compound  space group  theory  result
Al4Pt2MoW  Pmmm  AM05  volume of the unit cell 117.6 Å³; number of formula units Z 1
In2AgAu  Pm  N12  cell volume V 82.16 Å³; number of formula units Z 1
RhCuRb2Cl6  Fm-3m  r²SCAN+rVV10  conventional cell volume 907.6 Å³; number of formula units Z 4
Li2ScSb  P4/mmm  r2SCAN meta-GGA  volume of the conventional unit cell (4 atoms) 80.38 Å³
Al3PAs2  P63mc  r²SCAN+D3(BJ)  volume of the unit cell 261.5 Å³; number of formula units Z 2
ScLaO3  P3m1  DFT-LDA  unit-cell volume (5 atoms) 65.81 Å³
AlInSc4  Amm2  DFT (PBEsol)  volume of the unit cell 258.1 Å³; number of formula units Z 2; volume per atom 21.51 Å³
Th3P4-type Hf3N4  -  AM05  unit cell volume (Z = 4) 293.2 Å³